Computed values

InAl3P2As2 in Cm was studied in HSE06, where its conventional cell volume equals 366.4 Å³ and its number of atoms in the cell equals 16.